First-principles data

BiCe3O4Cl4 [No. 25] was studied in r2SCAN+U, where its cell volume (12 atoms) equals 229.6 Å³.

Within DFT (PBEsol), rutile MnO2 is found to have a unit-cell volume of 54.04 Å³ and a number of atoms in the cell of 6.

Within SevenNet-0 (machine-learned potential), Rb4Cl3F [No. 221] is found to have a unit cell volume (Z = 1) of 277.9 Å³ and a volume per atom of 34.74 Å³.

Ti2ZrN3 [No. 71] was studied in DFT (r2SCAN), where its volume of the unit cell equals 125.0 Å³ and its number of atoms in the cell equals 12.

Within r2SCAN+D3(BJ), CS2 [R-3c] is found to have a cell volume V (hexagonal axes, 72 atoms) of 1871 Å³.

Within r2SCAN+rVV10, AgSrSBr [No. 166] is found to have a unit cell volume (hexagonal axes, 24 atoms) of 646.8 Å³.

MnCs2Cl4Br2 [No. 139] was studied in DFT (PBEsol), where its volume of the conventional unit cell equals 540.4 Å³ and its number of atoms in the cell equals 18.

AuIn [P63/mmc] was studied in DFT (r2SCAN), where its unit cell volume equals 89.36 Å³ and its number of atoms in the cell equals 4.

SnZrSr2O6 [No. 12] was studied in DFT (r2SCAN), where its unit-cell volume equals 271.9 Å³, its number of atoms in the cell equals 20 and its volume per atom equals 13.60 Å³.

Ba2ScFeO6 [Fm-3m] was studied in LAK (remark: not the ground state), where its conventional cell volume equals 529.9 Å³ and its number of atoms in the cell equals 40.

Within DFT (r2SCAN), MoTa2Ti [No. 225] is found to have a unit-cell volume (16 atoms) of 272.6 Å³.

Within SevenNet-l3i5+D3(BJ) (machine-learned potential), BiLu3O4Br4 [No. 107] is found to have a unit cell volume (24 atoms) of 481.6 Å³.

NaBa2AgB2O6 [No. 14] was studied in DFT (r2SCAN), where its unit cell volume (48 atoms) equals 728.2 Å³.

Within DFT (r2SCAN), In2CuSn2 [No. 12] is found to have a unit cell volume of 236.1 Å³ and a number of formula units Z of 2.

Within DFT (PBEsol), Mo3Cr4Nb2 [No. 164] is found to have a cell volume V of 126.0 Å³ and a number of formula units Z of 1.

Ga3AlP4 [P-4m2] was studied in PET-OMAD-S+D3(BJ) (machine-learned potential), where its cell volume V equals 157.2 Å³ and its number of atoms in the cell equals 8.

Within LAK, Sb [No. 221] is found to have a cell volume (1 atom) of 31.50 Å³.

GaLiO2 [No. 92] was studied in SevenNet-0+D3(BJ) (machine-learned potential), where its unit cell volume (16 atoms) equals 181.2 Å³.

BiPbZnSb [No. 160] was studied in r2SCAN+rVV10, where its unit cell volume (hexagonal axes, Z = 3) equals 405.2 Å³.

Within DFT (PBEsol), ordered Hg0.5Cd0.5S0.5Se0.5 [No. 8] is found to have a unit cell volume of 428.3 Å³ and a number of atoms in the cell of 16.

Within DFT (r2SCAN), Ti4N3 [No. 65] is found to have a cell volume V (14 atoms) of 150.8 Å³.

Within DFT (r2SCAN), Pb3Mn2Se3Te2 [No. 166] is found to have a unit cell volume (hexagonal axes) of 825.9 Å³ and a number of atoms in the cell of 30.

ordered InAl0.5Ga0.5O3 [No. 146] was studied in DFT (PBE), where its unit-cell volume (hexagonal axes, 30 atoms) equals 331.2 Å³ and its volume per atom equals 11.04 Å³.

Ni2Fe3Mn [No. 99] was studied in DFT (PBEsol), where its cell volume (6 atoms) equals 67.97 Å³ and its volume per atom equals 11.33 Å³.